First-principles data

Crystal & Symmetry & Theory & Unscreened Drude plasma frequency ħω_p [eV] & Lowest of the three principal unscreened plasma energies [eV] & Lowest plasmon energy ħω_pl [eV] & −ε$_{1}$/ε$_{2}$ at 633 nm & Solar absorptivity of the opaque material [%] & Daylight transmittance of a 10 nm film [%] \\
\hline
EuNi$_{5}$In & #166 & r2SCAN & 2.92 & 2.36 & 12.21 & 0.40 & 35 & 25 \\